Calculated properties

Formula	Method	Remark	Result
Fd-3m LaNi2(110)/Fm-3m HfO2(110)	r2SCAN+rVV10	this method failed a lab check: work of separation	interface separation energy 1.97 J m⁻²
Fm-3m Pd(111)/P-3m1 Ba5Ta4O15(0001)	r2SCAN+rVV10	this method failed a lab check: work of separation	interface separation energy 0.949 J m⁻²
Ia-3 La2O3(110)/I4mm BaSrTi2O6(100) [perovskite (110)]	r2SCAN+rVV10	-	interface separation energy 1.29 J m⁻²; shortest nearest-neighbour distance across the interface 1.87 Å; interface dipole Δ -2.04 eV
P4/nmm SnO(001) on Pnma SrSnO3(010)	r2SCAN+rVV10	-	interface separation energy 0.846 J m⁻²; shortest nearest-neighbour distance across the interface 2.08 Å; interface dipole Δ 0.336 eV
I4/mmm WSi2(110) on Pm-3m ScRh3(100)	r2SCAN+rVV10	-	interface separation energy 5.10 J m⁻²; shortest nearest-neighbour distance across the interface 2.26 Å; ΔΦ (WSi2 relative to ScRh3) -0.632 eV
CoAl(110) on MoB2(01−12) (rhombohedral MoB2 structure)	r2SCAN+rVV10	-	work of interfacial separation per unit area 3.44 J m⁻²; adhesion energy Wad (capped at twice the metal's surface energy) 3.44 J m⁻²; contact angle θ 73 °; interfacial separation 1.73 Å
Im-3m Nb(110)/Pnma YAlO3(001)	r2SCAN+rVV10	this method failed a lab check: work of separation	interface separation energy 2.08 J m⁻²
I4/mmm Pa(110) on Fd-3m MgAl2O4(111)	r2SCAN+rVV10	this method failed a lab check: work of separation	interface separation energy 2.33 J m⁻²
I4/mcm Cr5B3(101)/P63/mmc Ru(10-10)	r2SCAN+rVV10	-	interface separation energy 5.71 J m⁻²; shortest nearest-neighbour distance across the interface 2.04 Å; ΔΦ (Cr5B3 relative to Ru) 0.0303 eV
R-3 La4Ti3O12(0001)/P63/mmc BaNiO3(10-10)	r2SCAN+rVV10	-	interface separation energy 1.04 J m⁻²; shortest nearest-neighbour distance across the interface 2.65 Å; interface dipole Δ 1.13 eV
Fm-3m SrTe(100)/P212121 BaSiO3(001)	r2SCAN+rVV10	-	interface separation energy 0.48 J m⁻²; shortest nearest-neighbour distance across the interface 2.48 Å; interface dipole Δ 1.42 eV
V-terminated aluminium diboride-type VB2(0001) covered by Mg(0001)	r2SCAN+rVV10	-	work of interfacial separation per unit area 2.76 J m⁻²; adhesion energy Wad (capped at twice the metal's surface energy) 1.33 J m⁻²; contact angle θ 0 °; interfacial separation 2.40 Å
Fm-3m Ir(111)/Fd-3m ZrMo2(111)	r2SCAN+rVV10	-	interface separation energy 6.08 J m⁻²; shortest nearest-neighbour distance across the interface 2.67 Å; ΔΦ (Ir relative to ZrMo2) 0.91 eV
anti-CdI2-type Ta2C(01−11) covered by W(110)	r2SCAN+rVV10	-	work of interfacial separation per unit area 4.88 J m⁻²; adhesion energy Wad (capped at twice the metal's surface energy) 4.88 J m⁻²; contact angle θ 75.6 °; interfacial separation 2.01 Å
SnO2-terminated cubic perovskite-type BaSnO3(001) covered by Cu(111)	r2SCAN+rVV10	this method failed a lab check: a work of adhesion's change between two substrates	work of interfacial separation per unit area 1.54 J m⁻²; adhesion energy Wad (capped at twice the metal's surface energy) 1.54 J m⁻²; contact angle θ 99.6 °
NbTe4I in bilayer form	r2SCAN+rVV10	this method failed a lab check: work of separation	separation work 0.282 J m⁻²
R-3m NiCl2(0001) on R-3 CrCl3(0001)	r2SCAN+rVV10	-	interface separation energy 0.234 J m⁻²; shortest nearest-neighbour distance across the interface 3.57 Å; interface dipole Δ -0.0141 eV
P42/mnm MgF2(110)/I-42d CuInSe2(101)	r2SCAN+rVV10	-	interface separation energy 0.603 J m⁻²; shortest nearest-neighbour distance across the interface 2.30 Å; interface dipole Δ -0.0997 eV
Fm-3m SrF2(110) on Pbam PbZrO3(001)	r2SCAN+rVV10	-	interface separation energy 0.931 J m⁻²; shortest nearest-neighbour distance across the interface 2.27 Å; interface dipole Δ -1.26 eV
Cmcm LaRh(010)/P21/c ZrO2(111)	r2SCAN+rVV10	this method failed a lab check: work of separation	interface separation energy 1.12 J m⁻²
Pm-3n Nb3Te(110)/Pnnm PtO2(010)	r2SCAN+rVV10	this method failed a lab check: work of separation	interface separation energy 9.48 J m⁻²
I41/amd Sn(110)/I4/mmm ZrH2(101), coincidence cell 2	r2SCAN+rVV10	-	interface separation energy 1.60 J m⁻²; shortest nearest-neighbour distance across the interface 2.43 Å; ΔΦ (Sn relative to ZrH2) 0.777 eV
Pm-3m FeRh(100)/C2/m Ga2O3(100)	r2SCAN+rVV10	this method failed a lab check: work of separation	interface separation energy 1.77 J m⁻²
F-43m AlAs(100)/P4/nmm NdOCl(001)	r2SCAN+rVV10	-	interface separation energy 0.70 J m⁻²; shortest nearest-neighbour distance across the interface 2.52 Å; interface dipole Δ 0.99 eV